| Compound | Symmetry | Case | Method | Result |
|---|---|---|---|---|
| Zn₃Ti₂Hf | P-3m1 | - | DFT (r2SCAN) | calculated energy gap including spin-orbit interaction 0.00 eV |
| ZnTeO₄ | C2/c | - | DFT (r2SCAN) | energy above the ground-state hull 86 meV atom⁻¹; E_coh 3.69 eV atom⁻¹; mass per unit volume 5.35 g/cm3; formation energy with SOC -1.157 eV atom⁻¹ |
| V₄ZnO₉ | P4/n | - | r²SCAN+U | largest altermagnetic splitting between spin-up and spin-down bands 0.22 eV; mean altermagnetic band splitting 0.051 eV; energy by which the lowest altermagnetic ordering is favored over its best non-AM competitor 0.0 meV per magnetic atom |
| Pd₇Se₄ | P2₁2₁2 | neutral selenium vacancy, Wyckoff position 2a at (0, 0, 0.67), Se-rich limit | DFT (r2SCAN) | formation energy before relaxation 2.25 eV; change in total magnetic moment 0.0 μ_B |